{"formula": "Sr3Au2", "sg": "R-3", "case": "wavelength: 633, thickness: 10", "xc": "GGA-PBEsol", "yellowness b*": 9, "chroma C*": 9, "share of sunlight that a flat surface absorbs [%]": 36, "transmittance of daylight through a film 10 nm thick [%]": 48, "width of the hyperbolic range of photon energy [eV]": 0.00, "contrast of the reflectance between polarisations at 633 nm [points]": 4}
{"formula": "PdAuAl4", "sg": "P4/mmm", "case": "wavelength: 633, thickness: 10", "xc": "GGA-PBE", "yellowness b*": -3, "chroma C*": 36, "share of sunlight that a flat surface absorbs [%]": 26, "transmittance of daylight through a film 10 nm thick [%]": 60, "width of the hyperbolic range of photon energy [eV]": 0.00, "contrast of the reflectance between polarisations at 633 nm [points]": 0}
{"formula": "CaPd2Al2", "sg": "I4/mmm", "case": "wavelength: 633, thickness: 10", "xc": "GGA-PBEsol", "yellowness b*": 23, "chroma C*": 23, "share of sunlight that a flat surface absorbs [%]": 23, "transmittance of daylight through a film 10 nm thick [%]": 47, "width of the hyperbolic range of photon energy [eV]": 0.00, "contrast of the reflectance between polarisations at 633 nm [points]": 4}
{"formula": "half-Heusler MgCuSb", "sg": "F-43m", "case": "wavelength: 250, thickness: 10", "xc": "GGA-PBEsol", "yellowness b*": -10, "chroma C*": 10, "share of sunlight that a flat surface absorbs [%]": 53, "transmittance of daylight through a film 10 nm thick [%]": 17, "width of the hyperbolic range of photon energy [eV]": 0.00, "contrast of the reflectance between polarisations at 250 nm [points]": 0}
{"formula": "MoAlB MAB phase", "case": "wavelength: 250, thickness: 10", "xc": "GGA-PBEsol", "yellowness b*": -4, "chroma C*": 4, "share of sunlight that a flat surface absorbs [%]": 51, "transmittance of daylight through a film 10 nm thick [%]": 21, "width of the hyperbolic range of photon energy [eV]": 0.00, "contrast of the reflectance between polarisations at 250 nm [points]": 4}
{"formula": "Li2Sb", "sg": "Pmmn", "case": "wavelength: 555, thickness: 10", "xc": "GGA-PBEsol", "yellowness b*": -3, "chroma C*": 9, "share of sunlight that a flat surface absorbs [%]": 53, "width of the hyperbolic range of photon energy [eV]": 1.74, "contrast of the reflectance between polarisations at 555 nm [points]": 15}
{"formula": "Ca3MgCd4Zn2", "sg": "P4/mbm", "case": "wavelength: 633, thickness: 10", "xc": "GGA-PBEsol", "yellowness b*": 4, "chroma C*": 4, "share of sunlight that a flat surface absorbs [%]": 30, "transmittance of daylight through a film 10 nm thick [%]": 26, "width of the hyperbolic range of photon energy [eV]": 0.00, "contrast of the reflectance between polarisations at 633 nm [points]": 6}
{"formula": "ThSbTe", "sg": "Immm", "case": "wavelength: 1064, thickness: 10", "xc": "GGA-PBE", "yellowness b*": -2, "chroma C*": 4, "share of sunlight that a flat surface absorbs [%]": 55, "transmittance of daylight through a film 10 nm thick [%]": 26, "width of the hyperbolic range of photon energy [eV]": 0.94, "contrast of the reflectance between polarisations at 1064 nm [points]": 49}
{"formula": "rock salt tin antimonide", "sg": "Fm-3m", "case": "wavelength: 633, thickness: 10", "xc": "GGA-PBE", "yellowness b*": 0.00, "chroma C*": 0.00, "share of sunlight that a flat surface absorbs [%]": 12, "share of daylight that a film 10 nm thick passes [%]": 18, "width of the hyperbolic range of photon energy [eV]": 0.00}
{"formula": "Li6Co7Al16", "sg": "Fm-3m", "case": "wavelength: 633, thickness: 10", "xc": "GGA-PBEsol", "yellowness b*": -9, "chroma C*": 10, "share of sunlight that a flat surface absorbs [%]": 45, "transmittance of daylight through a film 10 nm thick [%]": 35, "width of the hyperbolic range of photon energy [eV]": 0.00, "contrast of the reflectance between polarisations at 633 nm [points]": 0}
{"formula": "LiAl2", "sg": "I4/mmm", "case": "wavelength: 633, thickness: 10", "xc": "GGA-PBEsol", "yellowness b*": -3, "chroma C*": 3, "share of sunlight that a flat surface absorbs [%]": 25, "transmittance of daylight through a film 10 nm thick [%]": 9, "width of the hyperbolic range of photon energy [eV]": 0.00, "contrast of the reflectance between polarisations at 633 nm [points]": 23}